Calculated properties

formula & space group & functional & result \\
\hline
tetragonal AuPbBi & P4/nmm, no. 129 & DFT (r2SCAN) & unit cell volume (Z = 2) 171.4 Å³ \\
tetragonal In$_2$O$_2$Te & I4/mmm, no. 139 & DFT (PBE) & unit cell volume 185.0 Å³; number of atoms in the cell 10 \\